Computed values

compound & space group & case & theory & remark & formation energy with Fermi level at valence band top (charge +2) [eV] & formation energy with Fermi level at valence band top (charge +1) [eV] & formation energy with Fermi level at valence band top (charge 0) [eV] \\
\hline
spinel Sn$_{3}$N$_{4}$ & Fd$\bar{3}$m & $\mathrm{Sn_{i}}$, in equilibrium with the phases into which the crystal would decompose & r²SCAN with HSE06 band edges & further charges may be stable & 2.65 & 4.25 & 5.88 \\